First-principles data

1. monoclinic Gd6C3Cl5 [C2/m]: r2SCAN CIELAB lightness 54, redness (a*) -1, color parameter b* 3, chroma (C*_ab) 3